Computed values

GGA-PBEsol run on AlIn3Ga2P2Sb4 (C2) finished: cell volume V (Z = 2) = 681.4 Å³, volume per atom = 28.39 Å³
GGA-PBEsol run on NaCrF6 (Fm-3m) finished: cell volume V = 533.5 Å³, number of formula units Z = 4, volume per atom = 16.67 Å³